Computed values

r2SCAN meta-GGA predicts that RhAl (R-3m) has a volume of 13.2 Å³ per atom.